Q: What does QSGW give for hexagonal F1 Ge1 O3 Pb1 Tl1 in P-6m2, hexagonal?
A: The calculated smallest direct gap is 5.392 eV.